DFT results

[HISS] aluminum monotelluride in I4/mcm: volume of the unit cell (Z = 8) = 452.6 Å³
[DFT-PBEsol] β-molybdenum disilicide in P6222: unit cell volume (9 atoms) = 119.0 Å³
[PET-OMat-S (machine-learned potential)] In2CTe in R3m: volume of the conventional unit cell (hexagonal axes) = 307.5 Å³, number of atoms in the cell = 12
[DFT-PBEsol] magnesium selenide in R3m: unit cell volume (hexagonal axes) = 784.7 Å³, number of atoms in the cell = 30